First-principles data

Compound	Space group	Case	Theory	Remark	Result
ZrFe2Si2	I4/mmm	-	r²SCAN	-	worst-axis resistivity scaling figure of merit ρ_0 × λ 33.0 ×10⁻¹⁶ Ω m²
TaLi6KO6	R-3m	300 K	r²SCAN	-	third-order anharmonic force in classically sampled thermal configurations as a percent of the harmonic force 20; % of heat-carrying phonon scattering from 4ph processes 9; percentage contribution of tunneling to thermal conductivity 7
Mo2Rh6Pt	Fmmm	-	r²SCAN	-	intraband plasma frequency 4.82 eV; root mean square (RMS) electron velocity on the Fermi surface 3.58 ×10⁵ m/s; λ × ρ_0 8.70 ×10⁻¹⁶ Ω m²; smallest intraband plasma frequency 3.86 eV; Drude plasma energy (maximum over directions) 5.62 eV; figure of merit ρλ along the optimal transport axis 6.54 ×10⁻¹⁶ Ω m²
Cs3CeSb2Te6	C2/m	-	r²SCAN+rVV10	-	energy above hull (E_hull) 23 meV/atom; cohesive energy (E_coh) 3.24 eV atom⁻¹; mass density 5.34 g/cm^3; formation energy with SOC -0.957 eV atom⁻¹
rhombohedral CaCO3 (10-14) with a hexagonal LiPd (10-11) overlayer	-	-	r²SCAN+rVV10 with HSE06 band edges	this method failed a lab check: a barrier's change between two metals on one substrate	electron injection barrier 2.95 eV; hole injection barrier 4.19 eV
Pd2Rh3	R-3m	-	r²SCAN+rVV10	-	net spin moment 0.00 μ_B/atom
CdSc2O	R-3m	-	SevenNet-l3i5 (machine-learned potential)	doubtful: it relaxed to a cell whose proportions differ from the given one's by over 8%	Voigt–Reuss–Hill shear modulus 51.61 GPa; VRH Young's modulus 138.8 GPa; elastic tensor component C11 218.0 GPa; elastic tensor component C12 97.77 GPa; elastic tensor component C13 115.6 GPa; elastic tensor component C33 254.0 GPa
Y2ZnS4	Fd-3m	at 600 K	r²SCAN	-	upper cut-off frequency enclosing 50% of the integrated spectral thermal conductivity κ(ω) for 100 nm grains 53 1/cm; upper cut-off frequency enclosing 90% of the integrated spectral thermal conductivity κ(ω) for 100 nm grains 130 1/cm
Ga2BaSe4	Cccm	300 K	r²SCAN+rVV10	-	median v_g (heat carriers, lowest-κ direction) 1.3 km/s; median lifetime of heat-carrying phonons along the direction of lowest thermal conductivity 24 ps
Bi2Se	P-3m1	-	r²SCAN+D4	-	width of the spectral range with hyperbolic behavior 0.00 eV; chroma √(a*² + b*²) 6; CIELAB lightness 78; CIELAB red–green component -1; yellowness (b*) -6; solar absorptivity of a planar surface 47 %
WV2O7	P-1	-	r²SCAN+U+rVV10	-	atomic volume 12.2 A^3/atom
tetragonal Sr3Ti2O7 (001) with a hexagonal AuSn (10-10) overlayer	-	-	r²SCAN+rVV10 with HSE06 band edges	this method failed a lab check: a barrier's change between two metals on one substrate	electron injection barrier 0.34 eV; hole injection barrier 3.11 eV